Calculated properties

## Co2Ir3Al4 (No. 47), ↑↑↓ spin order
GGA-PBEsol results
calculated bandgap energy: 0.00 eV